Calculated properties

crystal, space group, theory, first-step weight loss due to O2 release [%]
LiNd2BiO6, P21/c, r²SCAN, 1.3